Simulation summary

- rhombohedral Zr3TiF8 (R3m): PET-MAD-S 1.6+D3(BJ) (machine-learned potential) cell volume (hexagonal axes) 482.8 Å³, number of formula units Z 3, volume per atom 13.41 Å³
- monoclinic Rb3VTi7O17 (Cm): PBE+U volume of the unit cell 759.9 Å³, number of atoms in the cell 56
- Al4GaP4Sb (Cm): PET-MAD-S 1.6 (machine-learned potential) unit cell volume 440.3 Å³, number of atoms in the cell 20, volume per atom 22.02 Å³
- monoclinic LiSeAsS (Cm): GGA-PBEsol unit cell volume 157.2 Å³, number of formula units Z 2
- trigonal NaBi2H2I (P-3m1): r²SCAN volume of the conventional unit cell (6 atoms) 171.0 Å³
- rhombohedral Ga3Al2P3N2 (R3m): r2SCAN+rVV10 unit cell volume (hexagonal axes) 489.2 Å³, number of atoms in the cell 30
- Sc2Rh4TlAl (P4/mmm): GGA-PBEsol conventional cell volume (Z = 1) 124.1 Å³, volume per atom 15.51 Å³
- rhombohedral GaAlAsSb (R3m): revPBE cell volume (hexagonal axes) 332.7 Å³, number of atoms in the cell 12